Calculated properties

Crystal	Space group	Theory	Remark	Result
Ca₂MnAs₂	Cmc2₁	r2SCAN meta-GGA	-	second-order elastic constant C44 29.2 GPa; second-order elastic constant C55 39.2 GPa; second-order elastic constant C66 37.5 GPa
ZrCrSi₂	Pbam	r2SCAN meta-GGA	-	second-order elastic constant C44 119 GPa; second-order elastic constant C55 120 GPa; second-order elastic constant C66 103 GPa
Sr₂GaGeAs	P2₁/m	r²SCAN+rVV10	-	second-order elastic constant C46 -2.9 GPa
Mn5Ga6	C2/m	r2SCAN meta-GGA	-	second-order elastic constant C11 170 GPa; second-order elastic constant C12 45.8 GPa; second-order elastic constant C13 32.7 GPa; second-order elastic constant C22 153 GPa; second-order elastic constant C23 55.4 GPa; second-order elastic constant C33 154 GPa
CuIn₃Se₅	P1	r²SCAN+rVV10	-	second-order elastic constant C24 7.6 GPa; second-order elastic constant C25 -0.7 GPa; second-order elastic constant C26 -1.0 GPa; second-order elastic constant C34 -6.3 GPa; second-order elastic constant C35 0.5 GPa; second-order elastic constant C36 0.1 GPa
Y4Pd12Zn	Im-3m	r2SCAN meta-GGA	-	second-order elastic constant C11 193 GPa; second-order elastic constant C12 109 GPa; second-order elastic constant C44 42.9 GPa
Tl₂Zr(AsO₄)₂	P3̄	r2SCAN meta-GGA	-	second-order elastic constant C15 -1.1 GPa
La₄PTe₃	Cmmm	r²SCAN+rVV10	-	second-order elastic constant C44 19.4 GPa; second-order elastic constant C55 68.9 GPa; second-order elastic constant C66 19.5 GPa
Sr₄Ag₃Ga	Pmm2	r2SCAN meta-GGA	-	second-order elastic constant C11 35.8 GPa; second-order elastic constant C12 25.3 GPa; second-order elastic constant C13 22.9 GPa; second-order elastic constant C22 52.4 GPa; second-order elastic constant C23 24.2 GPa; second-order elastic constant C33 40.1 GPa
LaPd3Ge	I4mm	r2SCAN meta-GGA	-	second-order elastic constant C11 153 GPa; second-order elastic constant C12 92.0 GPa; second-order elastic constant C13 108 GPa; second-order elastic constant C33 173 GPa; second-order elastic constant C44 38.3 GPa; second-order elastic constant C66 41.4 GPa
MgPd₂Ga₅	Immm	r2SCAN meta-GGA	elastically unstable	second-order elastic constant C44 28.3 GPa; second-order elastic constant C55 -1.0 GPa; second-order elastic constant C66 26.5 GPa
Na₄Al₃Ge₃O₁₂Br	P4̄3n	r2SCAN meta-GGA	-	second-order elastic constant C11 80.7 GPa; second-order elastic constant C12 44.9 GPa; second-order elastic constant C44 31.0 GPa
C3H4ON2S	P-1	r²SCAN+rVV10	-	second-order elastic constant C24 2.1 GPa; second-order elastic constant C25 11.0 GPa; second-order elastic constant C26 -1.6 GPa; second-order elastic constant C34 -0.8 GPa; second-order elastic constant C35 11.0 GPa; second-order elastic constant C36 0.6 GPa
Ca₃Zn₄Al₂	C2/m	r2SCAN meta-GGA	-	second-order elastic constant C46 -8.0 GPa
Tb₄PtGa₁₂	Im3̄m	r2SCAN meta-GGA	-	second-order elastic constant C11 172 GPa; second-order elastic constant C12 49.3 GPa; second-order elastic constant C44 63.9 GPa
C₁₈H₁₆CdN₁₄O₂	P1̄	r²SCAN+rVV10	-	second-order elastic constant C45 5.6 GPa; second-order elastic constant C46 1.7 GPa; second-order elastic constant C56 -0.6 GPa
RbTb2Ag3Te5	Cmcm	r²SCAN+rVV10	-	second-order elastic constant C11 75.0 GPa; second-order elastic constant C12 32.0 GPa; second-order elastic constant C13 17.4 GPa; second-order elastic constant C22 53.3 GPa; second-order elastic constant C23 19.3 GPa; second-order elastic constant C33 72.7 GPa
Ba2SrIn2Bi4	C2/m	r²SCAN+rVV10	-	second-order elastic constant C44 18.7 GPa; second-order elastic constant C55 19.0 GPa; second-order elastic constant C66 19.7 GPa; second-order elastic constant C15 4.6 GPa; second-order elastic constant C25 -2.3 GPa; second-order elastic constant C35 -1.0 GPa
Ir₂VTe₆	C2/m	r2SCAN meta-GGA	-	second-order elastic constant C46 -0.7 GPa
rocksalt PaC	-	r2SCAN meta-GGA	-	second-order elastic constant C11 310 GPa; second-order elastic constant C12 115 GPa; second-order elastic constant C44 77.1 GPa
Ca₈MgRh₂	C2/m	r2SCAN meta-GGA	elastically unstable	second-order elastic constant C11 51.9 GPa; second-order elastic constant C12 14.4 GPa; second-order elastic constant C13 21.5 GPa; second-order elastic constant C22 55.3 GPa; second-order elastic constant C23 16.6 GPa; second-order elastic constant C33 44.8 GPa
Ag2S	Cmcm	r2SCAN meta-GGA	-	second-order elastic constant C44 5.3 GPa; second-order elastic constant C55 8.4 GPa; second-order elastic constant C66 8.5 GPa
ScOCl	Pmmn	r²SCAN+rVV10	-	second-order elastic constant C44 10.6 GPa; second-order elastic constant C55 15.0 GPa; second-order elastic constant C66 62.0 GPa
C₂₀H₃₀N₁₀P₂PtS₂	P1̄	r²SCAN+rVV10	-	second-order elastic constant C11 22.5 GPa; second-order elastic constant C12 10.2 GPa; second-order elastic constant C13 6.8 GPa; second-order elastic constant C22 19.3 GPa; second-order elastic constant C23 14.1 GPa; second-order elastic constant C33 21.1 GPa
rocksalt BaS	-	r²SCAN+rVV10	-	second-order elastic constant C11 106 GPa; second-order elastic constant C12 17.1 GPa; second-order elastic constant C44 18.6 GPa
RhOF	Pmmn	r²SCAN+rVV10	-	second-order elastic constant C44 23.1 GPa; second-order elastic constant C55 36.9 GPa; second-order elastic constant C66 60.0 GPa
Nb₃V₂B₆	Cmmm	r2SCAN meta-GGA	-	second-order elastic constant C11 596 GPa; second-order elastic constant C12 118 GPa; second-order elastic constant C13 155 GPa; second-order elastic constant C22 579 GPa; second-order elastic constant C23 161 GPa; second-order elastic constant C33 493 GPa
Mg₃In₂Sn₆	P1̄	r2SCAN meta-GGA	-	second-order elastic constant C44 8.1 GPa; second-order elastic constant C55 4.6 GPa; second-order elastic constant C66 9.5 GPa; second-order elastic constant C14 3.0 GPa; second-order elastic constant C15 -2.4 GPa; second-order elastic constant C16 2.9 GPa
MgZn₂V₃O₈	C2/m	r²SCAN+U	-	second-order elastic constant C46 25.1 GPa
Ni₂GaS₃	Cc	r²SCAN+U and PBEsol+U	-	second-order elastic constant C11 131 GPa; second-order elastic constant C12 54.7 GPa; second-order elastic constant C13 44.8 GPa; second-order elastic constant C22 127 GPa; second-order elastic constant C23 48.4 GPa; second-order elastic constant C33 123 GPa
YMnW₂O₈	P1	r²SCAN+U	-	second-order elastic constant C24 30.1 GPa; second-order elastic constant C25 -16.5 GPa; second-order elastic constant C26 0.3 GPa; second-order elastic constant C34 -9.4 GPa; second-order elastic constant C35 -4.3 GPa; second-order elastic constant C36 7.2 GPa
Hf₂GeAs	P4/mmm	r2SCAN meta-GGA	-	second-order elastic constant C11 222 GPa; second-order elastic constant C12 127 GPa; second-order elastic constant C13 37.9 GPa; second-order elastic constant C33 313 GPa; second-order elastic constant C44 49.8 GPa; second-order elastic constant C66 136 GPa